Crystal, Symmetry, Case, Method, Remark, Result, lab value
ZrTiCo2, P4/mmm, -, r2SCAN meta-GGA, -, mean Bader charge on zirconium atoms 1.31 e; mean Bader charge on titanium atoms 1.32 e; mean Bader charge on cobalt atoms -1.31 e, -
InO2H, P213, -, r2SCAN meta-GGA, -, energy above the convex hull 35 meV per atom; cohesive energy per atom 4.14 eV atom⁻¹; density 6.44 g/cm3, InO2H (Pmn21): density 6.25 g/cm³ (X-ray density)
Li4PbO4, Cmcm, -, r²SCAN shifted to the HSE06 gap, -, refractive index for 589 nm light polarised parallel to the a-axis 2.07; refractive index at 589 nm for light polarized along b 1.97; refractive index at 589 nm for light polarized along c 2.01, -
Zn2Ca2P3, C2/m, -, r²SCAN+SOC, "The undoped crystal's own electrons and holes change the coefficient by 10 μV/K or more up to 10¹⁸ per cm³ at 600 K and up to 10¹⁹ at 900 K, and the second set's often at heavier doping and lower temperature too. Those values hang on the gap, and on giving electrons and holes the same relaxation time. r2SCAN usually makes a gap too narrow. HSE06 gives these bands a gap of 0.98 eV", "thermopower S at 300 K (undoped, direction of third-highest electrical conductivity) -372 μV K⁻¹; thermopower S at 600 K (undoped, direction of third-highest electrical conductivity) -256 μV K⁻¹; thermopower S at 900 K (undoped, direction of third-highest electrical conductivity) -202 μV K⁻¹", -
"crystalline Zr3NbN4/a-ZrO2, with 4.5 interfacial O atoms per nm²", -, -, r2SCAN meta-GGA, a learned potential made the glass; this method failed its lab check, EWF 4.217 eV, -
KV(SO4)2, R-3, -, r²SCAN+U shifted to the HSE06 gap, -, n_∞ 1.66; optical permittivity ε_opt 2.76; RI at 589 nm 1.68; birefringence in the long-wavelength limit 0.004; birefringence at 589 nm 0.006; reciprocal dispersive power 41, -
VLiO3, P21/c, temperature: 300, r2SCAN meta-GGA, -, c-axis κ_lat at 300 K from first-principles Boltzmann transport (r²SCAN) 1.20 W/(m K), -
SrHOI, C2/m, -, DFT (PBEsol), -, softest optical mode frequency at q = 0 (negative if unstable) 42.53 1/cm; one-third of the trace of the high-frequency dielectric tensor 3.458; long-wavelength refractive index n_∞ averaged over polarisation directions 1.859, -
orthorhombic Sb2Se3, Pnma, "gallium incorporated on the antimony sublattice, multiplicity 4, Wyckoff letter c, fractional position 0.36, 0.25, 0.96", r²SCAN+rVV10 with HSE06 band edges, further charges may be stable, "ZPL energy for hole capture by the -2 charge state 1.05 eV; d_FC (hole capture, initial charge state -2) 0.54 eV; mean phonon energy E_ph for capture of a hole by the -2 charge state 12 meV; lower bound on the Huang–Rhys factor S for hole capture in charge state -2 46.7; classical NMP hole-capture barrier (initial charge state -2) 0.12 eV; emission maximum assuming radiative hole capture by a center of charge -2 0.50 eV", -
SrCaMg, P4/nmm, -, r2SCAN meta-GGA, -, ε_2 at 0.5 eV excluding the intraband (Drude) term 81; ε_2 at 0.75 eV excluding the intraband (Drude) term 36; ε_2 at 1 eV excluding the intraband (Drude) term 20; ε_2 at 1.25 eV excluding the intraband (Drude) term 13; ε_2 at 1.5 eV excluding the intraband (Drude) term 9.5; ε_2 at 2 eV excluding the intraband (Drude) term 4.0, -
Ag3AsSe4, P-43m, -, HISS, doubtful, computed min. direct gap 1.163 eV, -
Mo2VCa2Rb3O12, C2/c, -, Boltzmann equation in the hybrid HSE06, -, "relative coherence contribution to the lattice thermal conductivity at 300 K (BTE, HSE06) 45.63 %; ratio of largest to smallest principal lattice thermal conductivity at 300 K from the phonon Boltzmann equation at the HSE06 level 1.56; min. principal κ_L (300 K, BTE, HSE06) 0.69 W/(m K); mean frequency-normalised phonon linewidth at 300 K from HSE06 Boltzmann transport 5.02 %; κ_l,avg (HSE06, T = 300 K) 0.85 W/(m K)", -
V2Ba3O8, R-3m, -, GW (G0W0 from r²SCAN), -, computed band gap E_g 6.15 eV, "optical gap 4.0 eV (rhombohedral, fundamental absorption boundary, optical absorption)"
GaNaSe2, Pna21, -, "r²SCAN+rVV10, without spin-orbit coupling, averaged at 300 K, over all directions", -, mean hole effective mass m_h* 1.09 mₑ, -
1L-PtSeTe/1L-MoxW1−xTe2 (x = 0.25), -, -, HSE06 with r²SCAN's spin-orbit shift, -, computed energy gap of Mo0.25W0.75Te2 1.22 eV; computed energy gap of PtSeTe 1.13 eV, -
UCa2Rb2Se6, C2/m, -, r²SCAN+SOC, -, energy separation of the spin-split valence bands 0.00 meV; valence-band linear Rashba/Dresselhaus spin-splitting coefficient 0.00 eV Å; conduction-band spin splitting 0.00 meV; coefficient α of the linear-in-k spin splitting in the conduction band 0.00 eV Å, -
C9H5N3, P21/c, "H vacancy, site 4e at 0.16 0.6 0.57", r²SCAN+rVV10 with HSE06 band edges, -, "zero-phonon energy for electron capture at a centre of charge +1 1.71 eV; Franck–Condon shift for electron capture at charge +1 0.25 eV; average phonon energy for electron capture in charge state +1 139 meV; classical NMP barrier (e⁻ capture, initial charge state +1) 2.15 eV; emission peak energy for radiative electron capture in charge state +1 1.46 eV; PL FWHM (300 K, electron capture, initial charge +1) 0.44 eV", -
Mn3Ir4Al, Pmmm, -, r²SCAN+SOC, -, magneto-crystalline anisotropy energy density K_MCA 5.28 MJ/m³; anisotropy energy E_ani 1.2 meV per magnetic atom, -
C10H4Br4N2, Cc, under 2 GPa, PET-MAD-S 1.6+D3(BJ) (machine-learned potential), without LO-TO splitting, top zone-centre optical mode 3238 1/cm, -
Al8Cr4Th, I4/mmm, -, r2SCAN meta-GGA, -, ρλ product along the least favorable axis 45.1 ×10⁻¹⁶ Ω m², -
C4H11NO3S, P21/c, -, r²SCAN+rVV10 shifted to the HSE06 gap, -, direct-transition absorption onset at α = 1 × 10⁴ cm⁻¹ 7.89 eV; computed absorption onset relative to the band gap 0.38 eV; direct-transition absorption onset at α = 10 × 10⁴ cm⁻¹ 8.66 eV; direct contribution to the absorption coefficient at 589 nm 0.00 per μm; photovoltaic efficiency limit of a 0.5 μm film from direct optical transitions 0.0 %, -
C10H9NO2, P21, under 4 GPa, HISS, -, computed min. direct gap 4.154 eV, -
V3O5F, P21, -, r²SCAN+U, -, elastic tensor component C11 318 GPa; elastic tensor component C12 156 GPa; elastic tensor component C13 118 GPa; elastic tensor component C22 263 GPa; elastic tensor component C23 150 GPa; elastic tensor component C33 349 GPa, -
YMo3O6, C2/m, -, r2SCAN meta-GGA, -, formation energy from the elements -2.26 eV atom⁻¹, -
V6MoAl, Amm2, -, r2SCAN meta-GGA, -, ε_2 at 3 eV excluding the intraband (Drude) term 25; ε_2 at 5 eV excluding the intraband (Drude) term 9.0, -
chromium on Ga2AsSb(001), -, -, r²SCAN with HSE06 band edges, this method failed a lab check: a barrier's change between two contacts on one III–V crystal; this method failed a lab check: a barrier's change between two nitrides or other such compounds on Si or Ge, electron injection barrier 0.151 eV; hole injection barrier 0.260 eV, -
C20H22F4I2N4O2, P-1, -, r²SCAN+rVV10, -, mean Bader atomic volume of carbon 8.4 Å³; mean Bader atomic volume of hydrogen 6.0 Å³; mean Bader atomic volume of oxygen 16.8 Å³; mean Bader atomic volume of nitrogen 14.5 Å³; mean Bader atomic volume of iodine 45.0 Å³; mean Bader atomic volume of fluorine 15.0 Å³, -
YCu5(0001) (P6/mmm)/lead sulfide (111) (Fm-3m), -, -, r²SCAN+rVV10, -, shortest distance across the interface 2.22 Å, -
Si→N substitution at the MoSi2(001)/Si(110) junction interface, -, 1.59×10¹⁴ atoms/cm², HSE06 hybrid DFT, another sort of site lies lower; a lone dopant may differ; an idealized interface; the same calculation in r2SCAN failed its lab check, "n-type SBH modulation by the interfacial dopant, relative to the undoped contact 0.09 eV", -
NiMnYC2, I-4m2, -, r2SCAN meta-GGA, -, principal EFG component V_zz at the Ni site 2.53 ×10²¹ V/m²; Ni quadrupolar asymmetry parameter η_Q 0.00; magnitude of the Ni quadrupole coupling constant 9.91 MHz; highest-frequency Ni NQR line 4.96 MHz; principal EFG component V_zz at the C site -1.07 ×10²¹ V/m²; C quadrupolar asymmetry parameter η_Q 0.04, -
Ba6SrZrB6O18, R-3, niobium incorporated on the zirconium sublattice, r²SCAN with HSE06 band edges, further charges may be stable, "ZPL energy for hole capture by the 0 charge state 3.33 eV; d_FC (hole capture, initial charge state 0) 1.20 eV; mean phonon energy E_ph for capture of a hole by the 0 charge state 85 meV; lower bound on the Huang–Rhys factor S for hole capture in charge state 0 14.1; classical NMP hole-capture barrier (initial charge state 0) 0.95 eV; emission maximum assuming radiative hole capture by a center of charge 0 2.14 eV", -
Si2Sb2Te3Se3, P1, -, rVV10, -, conduction-band effective mass 0.12 mₑ, -